First-principles data

tetragonal NiCu$_4$Pt$_2$Rh in I4/mmm, tetragonal by HISS+SOC → volume 13 Å³/atom
cubic Al$_4$InCuO$_8$ in F-43m, cubic, neutral antisite aluminum on the indium sublattice (Al$_\text{In}$), cell size N$_{atoms}$ = 56 by HISS (remark: doubtful) → calculated largest eigenvalue gap in the neighborhood of the Fermi level 2.553 eV